## Pb7SnS8 [Fm-3m]
DFT (PBEsol) results
unit cell volume: 1622 Å³
number of formula units Z: 4
volume per atom: 25.34 Å³

## B1 yttrium phosphide
DFT (PBE) results
unit cell volume (8 atoms): 182.1 Å³

## HfZrCN [P4/mmm]
r2SCAN meta-GGA results
unit cell volume: 49.20 Å³
number of formula units Z: 1

## Nb4Ga3 [P6/mmm]
mBEEF results
unit cell volume: 112.6 Å³
number of formula units Z: 1

## RhTe3 [Pnma]
r2SCAN+D4 results
unit-cell volume (Z = 4): 447.0 Å³

## Ba2PbS3 [P-3m1]
PET-OMAD-S (machine-learned potential) results
volume of the unit cell: 179.2 Å³
number of atoms in the cell: 6
volume per atom: 29.86 Å³

## MnPtRhPd6 [Cm]
r2SCAN meta-GGA results
remark: not the ground state
unit cell volume: 267.0 Å³
number of formula units Z: 2
volume per atom: 14.84 Å³

## LaScC2 [I-4]
r2SCAN+rVV10 results
cell volume V: 537.6 Å³
number of formula units Z: 8

## LiSrZrNbO6 [F-43m]
SevenNet-l3i5 (machine-learned potential) results
unit cell volume (Z = 4): 550.4 Å³
volume per atom: 13.76 Å³

## Ga3AlN4 [Pm]
GFN1-xTB (tight binding) results
unit-cell volume: 102.4 Å³
number of formula units Z: 1
volume per atom: 12.80 Å³

## FePd6Bi [Fm-3m]
r2SCAN meta-GGA results
cell volume: 505.6 Å³
number of formula units Z: 4

## Li2Ti3O6 [Cmc2_1]
r2SCAN+U results
unit-cell volume (44 atoms): 457.2 Å³
volume per atom: 10.39 Å³